DFT results

Ru2Ni2GeSi3 (Pm)
functional: MACE-MPA-0 (machine-learned potential)
unit-cell volume: 106.8 Å³
number of atoms in the cell: 8
volume per atom: 13.36 Å³